## UTlBr$_4$ [C2/c, no. 15]
r²SCAN+U results
magnetisation: 0.17 T

## Ru$_3$FeO$_6$ [Cmmm, no. 65]
r²SCAN+U results
magnetisation: 0.18 T
spin polarisation at Fermi level: 43 %